DFT results

[r2SCAN meta-GGA] D022 HfAl3: λ_ep = 0.21, percentage of the electron-phonon coupling constant λ from the three lowest branches = 33 %, superconducting transition temperature = 0.00 K, superconducting Tc from anisotropic theory = 0.00 K, electronic specific heat coefficient γ including electron-phonon enhancement = 3.3 mJ/(K² mol of formula units), N_↑(E_F) + N_↓(E_F) = 0.29 per eV per atom
[r2SCAN meta-GGA] V6IrAu in Pm-3: bulk elastic modulus = 198 GPa